Computed values

Ti₂SiGe₃ (space group C2) / DFT-r2SCAN / conventional cell volume: 184.4 Å³ / number of formula units Z: 2